First-principles data

| formula | symmetry | system | method | result |
|---|---|---|---|---|
| rutile tin dioxide | #136 | +0.75% biaxial strain in the (100) plane | PET-MAD-S 1.6 (machine-learned potential) | lowest q = 0 optical phonon frequency ν_opt (minus sign if imaginary) 116.2 cm⁻¹ |
| Ga₅P₄Sb | #44 | - | PET-MAD-S 1.6 (machine-learned potential) | lowest q = 0 optical phonon frequency ν_opt (minus sign if imaginary) 63.07 cm⁻¹ |
| calcium hafnium nitride (CaHfN₂) | #129 | - | PET-OMat-S (machine-learned potential) | lowest q = 0 optical phonon frequency ν_opt (minus sign if imaginary) -39.80 cm⁻¹ |
| Ga₂AlNP₂ | #156 | +1% biaxial strain in the (0001) plane | PBEsol | lowest q = 0 optical phonon frequency ν_opt (minus sign if imaginary) 71.48 cm⁻¹ |
| intermetallic Ir₇Zn | #225 | - | PET-MAD-S 1.6 (machine-learned potential) | lowest q = 0 optical phonon frequency ν_opt (minus sign if imaginary) 81.92 cm⁻¹ |
| Al₂In₂N₂PAs | #25 | - | LDA | lowest q = 0 optical phonon frequency ν_opt (minus sign if imaginary) 87.13 cm⁻¹ |
| SiGe₃O₈ | #81 | -2.4% biaxial strain in the (001) plane | rigid-ion Morse (force field) | lowest q = 0 optical phonon frequency ν_opt (minus sign if imaginary) -29.40 cm⁻¹ |
| magnesium zinc oxide (Mg₂ZnO₃) | #139 | - | PBEsol | lowest q = 0 optical phonon frequency ν_opt (minus sign if imaginary) 159.7 cm⁻¹; average lattice thermal conductivity at 300 K 18.51 W/m·K; phonon thermal conductivity perpendicular to the c-axis at 300 K 21.10 W/m·K; lattice thermal conductivity (κ_xx + κ_yy + κ_zz)/3 at 300 K with one isotope per element 19.09 W/m·K |
| NbRh2Al3 | P4/mmm | +2% biaxial strain in the (001) plane | PET-OMat-S (machine-learned potential) | lowest q = 0 optical phonon frequency ν_opt (minus sign if imaginary) 102.8 cm⁻¹ |
| CoNi3 | P4/nmm | - | PET-OMat-S (machine-learned potential) | lowest q = 0 optical phonon frequency ν_opt (minus sign if imaginary) 85.09 cm⁻¹ |
| copper titanium arsenide (CuTi₂As₃) | #115 | - | PBEsol | lowest q = 0 optical phonon frequency ν_opt (minus sign if imaginary) 87.57 cm⁻¹ |
| MgPb2Zn2Se5 | I-4m2 | - | PET-MAD-S 1.6 (machine-learned potential) | lowest q = 0 optical phonon frequency ν_opt (minus sign if imaginary) -38.50 cm⁻¹ |
| As₂GeO₅ | #36 | - | MACE-MPA-0 (machine-learned potential) | lowest q = 0 optical phonon frequency ν_opt (minus sign if imaginary) 44.57 cm⁻¹ |
| intermetallic Ta₃Mo₂ | #166 | - | PBEsol | lowest q = 0 optical phonon frequency ν_opt (minus sign if imaginary) 140.5 cm⁻¹; ab-plane electron-phonon resistivity at 300 K 8.918 micro-ohm cm; phonon-limited electrical resistivity ρ_c at 300 K 10.55 micro-ohm cm; λ 0.320; mean free path l_e of conduction electrons at 300 K 10.81 nm |
| titanium niobium carbide (Ti₃NbC₄) | #166 | - | HSE06 | lowest q = 0 optical phonon frequency ν_opt (minus sign if imaginary) 135.8 cm⁻¹ |
| silver aluminum sulfide | #156 | -1% biaxial strain in the (10-10) plane | PBEsol | lowest q = 0 optical phonon frequency ν_opt (minus sign if imaginary) 50.82 cm⁻¹ |